When Cs2PoBr6 (face-centered cubic, Fm-3m, 36 atoms per cell) is measured, the volume of the unit cell is 1327 Å³, or 36.87 Å³ per atom. When Ni3S4 (cubic, Fd-3m, Z = 8) is measured, the volume of the unit cell is 846.6 Å³, or 15.12 Å³ per atom.